Simulation summary

## trigonal Mo4Ru3Nb2 (P-3m1)
MACE-MPA-0 (machine-learned potential) results
unit cell volume: 142.1 Å³
number of atoms in the cell: 9

## trigonal Re2SSeTe2 (P3m1)
rev-vdW-DF2 results
unit cell volume: 131.0 Å³
number of atoms in the cell: 6
volume per atom: 21.83 Å³

## monoclinic Ni2PdPtSiGe3 (Pm)
MACE-MPA-0 (machine-learned potential) results
unit-cell volume: 118.0 Å³
number of atoms in the cell: 8

## CSi2N4 (P21/m)
GFN1-xTB (tight binding) results
unit-cell volume: 131.0 Å³
number of atoms in the cell: 14
volume per atom: 9.354 Å³

## Cu2O3 (Fdd2)
r²SCAN results
cell volume V: 394.4 Å³
number of atoms in the cell: 40

## orthorhombic Ni3CoMn2 (Cmmm)
PBEsol results
cell volume V (Z = 2): 129.8 Å³

## orthorhombic Cu3Ba2O5 (Cmmm)
PBEsol results
unit cell volume: 292.3 Å³
number of formula units Z: 2
volume per atom: 14.62 Å³

## monoclinic CsCN5O2 (Cc)
PBEsol results
unit cell volume: 604.2 Å³
number of formula units Z: 4

## triclinic LaTiO2N (lanthanum titanium oxynitride) (P1)
r²SCAN results
cell volume V (20 atoms): 246.2 Å³

## orthorhombic NiCrW (Imma)
PET-MAD-S 1.6 (machine-learned potential) results
unit cell volume: 148.7 Å³
number of formula units Z: 4

## wurtzite AlAs (P63mc)
r²SCAN results
unit cell volume (4 atoms): 91.54 Å³

## moschelite (mercurous iodide) (I4/mmm)
LDA results
volume of the conventional unit cell: 255.4 Å³
number of atoms in the cell: 8
volume per atom: 31.93 Å³

## CrCoRu2P2 (Pmn21)
LDA results
unit cell volume (12 atoms): 137.0 Å³

## Mo3O8 (Cmmm)
r2SCAN+U results
volume of the unit cell: 295.0 Å³
number of atoms in the cell: 22

## orthorhombic Nb2AlLiO6 (Pmm2)
PBEsol results
cell volume (10 atoms): 114.3 Å³
volume per atom: 11.43 Å³

## rhombohedral Al2PSb (R-3m)
PET-OMat-S (machine-learned potential) results
volume of the conventional unit cell (hexagonal axes): 238.0 Å³
number of atoms in the cell: 12

## rhombohedral Al3Ni2CoPt2 (R3m)
MACE-MPA-0 (machine-learned potential) results
cell volume (hexagonal axes): 315.6 Å³
number of formula units Z: 3
volume per atom: 13.15 Å³

## Ta2WN3 (Amm2)
r²SCAN results
unit-cell volume (Z = 2): 126.7 Å³

## CsAgI2 (P4/nmm)
PBEsol results
cell volume V (Z = 2): 324.1 Å³

## AlIn2Ga2P5 (I-4m2)
PET-OMAD-S (machine-learned potential) results
unit-cell volume: 444.3 Å³
number of atoms in the cell: 20

## α-tin monoxide (P4/nmm)
LDA results
volume of the unit cell: 66.69 Å³
number of atoms in the cell: 4
volume per atom: 16.67 Å³

## ilmenite sodium bismuthate (R-3)
r2SCAN+rVV10 results
cell volume (hexagonal axes): 422.1 Å³
number of atoms in the cell: 30

## tetragonal Ge2BP (I-42d)
r²SCAN results
cell volume: 268.6 Å³
number of formula units Z: 4
volume per atom: 16.79 Å³

## rhombohedral Co3Sc2Si (R-3m)
r²SCAN results
volume of the unit cell (hexagonal axes, 18 atoms): 246.8 Å³
volume per atom: 13.71 Å³

## hexagonal AlGaCaAs2 (P63mc)
r2SCAN+rVV10 results
unit-cell volume (10 atoms): 227.8 Å³
volume per atom: 22.78 Å³

## tetragonal Ni2CoRuSi8 (P4mm)
PBEsol results
volume of the unit cell: 159.1 Å³
number of formula units Z: 1

## NaUSn6 (Fm-3m)
PBE results
cell volume: 817.0 Å³
number of formula units Z: 4

## monoclinic GeH2·NH3·H2O (P21)
r2SCAN+rVV10 results
volume of the unit cell: 192.8 Å³
number of formula units Z: 2

## cubic NpAlF6 (Fm-3m)
r²SCAN results
volume of the conventional unit cell (32 atoms): 560.3 Å³
volume per atom: 17.51 Å³

## rhombohedral AgAuMgLa (R3m)
LDA results
volume of the conventional unit cell (hexagonal axes): 265.9 Å³
number of formula units Z: 3
volume per atom: 22.16 Å³

## monoclinic MoFe5Li4O10 (C2)
r2SCAN+U results
conventional cell volume (Z = 2): 383.2 Å³

## tetragonal Al3P2Sb (P-4m2)
HSE06 results
unit cell volume (Z = 2): 278.0 Å³